First-principles data

According to HISS, orthorhombic In$_4$GaTe$_5$(010) (space group #71) (slab thickness = 12.3 Å) (remark: doubtful: it includes the strain energy of another functional's geometry) has a surface energy of 0.2 J/m2.

At the r²SCAN+U level, rhombohedral Sr$_6$InCr(BO$_3$)$_6$ (space group #148) shows a net magnetic moment μ of 0.1 μ_B/atom.

At the optB88-vdW level, inverse Heusler Fe$_2$CoSi(110) (slab thickness = 5.9 Å) shows a net magnetic moment μ of 1.4 μ_B/atom.

At the PBEsol with spin–orbit coupling level, NiAs-type PtSn (space group #194) shows an intrinsic resistivity at 300 K of 9 micro-ohm cm.

According to r²SCAN+U, Ac2MnInO6 (space group C2/m) has an effective mass of holes at 11° to the bc-plane normal of 0.54 m₀, a m* of holes at 11° from the c-axis of 1.8 m₀ and a hole eff. mass (b direction) of 2.4 m₀.

According to r2SCAN, orthorhombic Sr$_8$Pd$_3$Ag$_2$ (space group #65) has a NN Sr–Pd separation of 3.21 Å and a NN Sr–Ag separation of 3.33 Å.

At the r²SCAN+rVV10 level, orthorhombic Tl$_2$GaBr$_3$ (space group #71) shows a mean atoms-in-molecules (AIM) charge on Tl of 0.66 e, a mean atoms-in-molecules (AIM) charge on Ga of 0.67 e and a mean atoms-in-molecules (AIM) charge on Br of -0.67 e.

At the PBEsol level, tetragonal WCo$_8$ (space group #139) shows a formation enthalpy of 0.0 eV/atom.